Simulation summary

crystal	symmetry	system	method	remark	result
CaCuSb	P63/mmc	Ca on Cu's site	r2SCAN with HSE06 band edges	-	donor level (+1/0) above Ev 0.28 eV; donor level (+1/0) below Ec 0.01 eV
Sr2PO3N	Pnma, #62	Li dopant on a Sr site, 4c site (0.16, 0.25, 0.58)	DD-RSH-CAM	further charges may be stable	acceptor level (0/-1) above Ev 1.82 eV; acceptor level (0/-1) below Ec 4.87 eV